DFT results

Co3Ni in P-6m2 was studied in PBEsol, where its unit cell volume equals 41.51 Å³ and its number of atoms in the cell equals 4.
Within PBE, Mg3ZnO4 in R-3m, #166 is found to have a unit cell volume (hexagonal axes, 24 atoms) of 234.3 Å³ and a volume per atom of 9.764 Å³.